Q: What does r²SCAN+U give for KPuBr6 (R-3)?
A: The occupied Br 4p band centre relative to the VBM is -1.15 eV.

Q: What does DFT-PBEsol give for VFeCoIn (F-43m) (remark: not the ground state)?
A: The atomic volume is 12.9 Å³/atom.

Q: What does DFT-r2SCAN give for NiIr3 (I4/mmm)?
A: The local magnetic moment on Ni is 0.85 μB.

Q: What does DFT-HSE06 give for Ca4As2S (I-42d)?
A: The calculated Eg (direct) is 2.37 eV.

Task: estimate the DFT-HSE06 result for the Al_{Ga}-S_{O} complex in monoclinic Ga₂O₃ (remark: shallow levels aren't counted).
Answer: minimum stable charge 0 e

Task: estimate the r²SCAN+SOC result for n-type conduction in Mg₂CdTe₃ (Cc).
Answer: maximum S²σ/τ at 600 K for abs(S) ≥ 100 μV/K 4.5 ×10¹⁰ W/(m K² s) and maximum S²σ/τ at 900 K for abs(S) ≥ 100 μV/K 9.2 ×10¹⁰ W/(m K² s)

Task: estimate the N12 result for ordered TiSi₀.₅Ge₀.₅ (P2/m) (remark: doubtful).
Answer: ⟨vF⟩ 3.479 10⁵ m/s

Task: estimate the DFT-r2SCAN result for Ru₄AlGe₃ (P4/mmm).
Answer: electrical resistivity due to phonon scattering at 300 K in the direction of highest conductivity (r²SCAN plus any spin-orbit coupling correction) 7.30 μΩ·cm